crystal  symmetry  system  functional  surface electron affinity (EA) [eV]
CaAuBiSe3  P21/m  (100) surface, 15.1 Å film  DFT-r2SCAN  4.28